Computed values

r²SCAN run on InIr2O6 (P21/m), Al_{i} center finished: ΔV_rel(Al_i) = 14.2 Å3, Δμ_tot of the cell upon incorporation of a single Al atom = 1.01 Bohr magnetons